DFT-r2SCAN run on orthorhombic PtIrMnTa in No. 47 finished: computed E_gap with SO coupling = 0.00 eV
DFT-HSE06 run on monoclinic Bi2La4AsP in No. 10 finished: computed E_gap with SO coupling = 0.00 eV
DFT-r2SCAN run on tetragonal Sn4AgNi3La2 in No. 115 finished: computed E_gap with SO coupling = 0.00 eV
DFT-r2SCAN run on triclinic ZnAu3Pd in No. 2 finished: computed E_gap with SO coupling = 0.00 eV
DFT-r2SCAN run on monoclinic SnAg2YSe4 in No. 10 finished: computed E_gap with SO coupling = 0.00 eV
DFT-r2SCAN run on tetragonal Ni2SmSb2 in No. 129 (remark: 4f levels left out) finished: computed E_gap with SO coupling = 0.00 eV